[WC] GeHf₄C₄Sn in I4̄: calculated E_gap = 0.48 eV